First-principles data

* orthorhombic NiAu3Zn in Cmcm, no. 63: r2SCAN Ni 3d PDOS at E_F (states/eV/Ni atom) 0.95, Au 5d PDOS at E_F (states/eV/Au atom) 0.095, Zn 3d PDOS at E_F (states/eV/Zn atom) 0.007
* tetragonal La4Ag3Si in P4/mmm, no. 123: r2SCAN La 5d PDOS at E_F (states/eV/La atom) 1.02, La 4f PDOS at E_F (states/eV/La atom) 0.11, Ag 4d PDOS at E_F (states/eV/Ag atom) 0.068, Si 3p PDOS at E_F (states/eV/Si atom) 0.35
* cubic Ni7Rh in Fm-3m, no. 225: r2SCAN Ni 3d PDOS at E_F (states/eV/Ni atom) 1.14, Rh 4d PDOS at E_F (states/eV/Rh atom) 0.93
* BaZn3Al2 in Cmcm: r2SCAN Ba 5d PDOS at E_F (states/eV/Ba atom) 0.48, Zn 3d PDOS at E_F (states/eV/Zn atom) 0.009, Al 3p PDOS at E_F (states/eV/Al atom) 0.20
* orthorhombic SrLaRh2Ga4 in Amm2, no. 38: r2SCAN Sr 4d PDOS at E_F (states/eV/Sr atom) 0.29, La 5d PDOS at E_F (states/eV/La atom) 0.57, La 4f PDOS at E_F (states/eV/La atom) 0.077, Rh 4d PDOS at E_F (states/eV/Rh atom) 0.41, Ga 4s PDOS at E_F (states/eV/Ga atom) 0.050, Ga 4p PDOS at E_F (states/eV/Ga atom) 0.37
* monoclinic CeCoGa in C2/m, no. 12: r2SCAN Ce 5d PDOS at E_F (states/eV/Ce atom) 0.40, Ce 4f PDOS at E_F (states/eV/Ce atom) 0.91, Co 3d PDOS at E_F (states/eV/Co atom) 0.32, Ga 4s PDOS at E_F (states/eV/Ga atom) 0.016, Ga 4p PDOS at E_F (states/eV/Ga atom) 0.16
* tetragonal Pt5Zn4Al in P4/mmm, no. 123: r2SCAN Pt 5d PDOS at E_F (states/eV/Pt atom) 0.16, Zn 3d PDOS at E_F (states/eV/Zn atom) 0.007, Al 3p PDOS at E_F (states/eV/Al atom) 0.21
* orthorhombic Sr3Mg4Ga4 in Immm, no. 71: r2SCAN Sr 4d PDOS at E_F (states/eV/Sr atom) 0.52, Ga 4s PDOS at E_F (states/eV/Ga atom) 0.023, Ga 4p PDOS at E_F (states/eV/Ga atom) 0.76
* cubic PdCuAu2 in Fm-3m, no. 225: r2SCAN Pd 4d PDOS at E_F (states/eV/Pd atom) 0.30, Cu 3d PDOS at E_F (states/eV/Cu atom) 0.098, Au 5d PDOS at E_F (states/eV/Au atom) 0.079
* Ti4GaAsN2 in P-6m2: r2SCAN Ti 3d PDOS at E_F (states/eV/Ti atom) 0.76, Ga 4s PDOS at E_F (states/eV/Ga atom) 0.017, Ga 4p PDOS at E_F (states/eV/Ga atom) 0.21, As 4s PDOS at E_F (states/eV/As atom) 0.008, As 4p PDOS at E_F (states/eV/As atom) 0.086, N 2p PDOS at E_F (states/eV/N atom) 0.037
* tetragonal BaZn2Ga2 in I4/mmm, no. 139: r2SCAN Ba 5d PDOS at E_F (states/eV/Ba atom) 0.56, Zn 3d PDOS at E_F (states/eV/Zn atom) 0.012, Ga 4s PDOS at E_F (states/eV/Ga atom) 0.039, Ga 4p PDOS at E_F (states/eV/Ga atom) 0.51
* tetragonal W3NiIr4 in I4/mmm, no. 139: r2SCAN W 5d PDOS at E_F (states/eV/W atom) 0.55, Ni 3d PDOS at E_F (states/eV/Ni atom) 0.75, Ir 5d PDOS at E_F (states/eV/Ir atom) 0.37